DFT results

ZnIn4Ga (I422), (101) surface, ending in half a plane of In over In and Zn by r²SCAN => WF 4.01 eV
LN-type ZnTiO₃, F atom occupying an O lattice site, optimal growth conditions for forming the defect by r2SCAN with HSE06 band edges (remark: further charges may be stable) => ΔE_f(q = +1) with the Fermi energy at the VBM -3.02 eV, ΔE_f(q = 0) with the Fermi energy at the VBM 0.75 eV